{"formula": "PtGa2 on AlSb(001)", "xc": "r²SCAN", "interface energy [J/m²]": 0.42}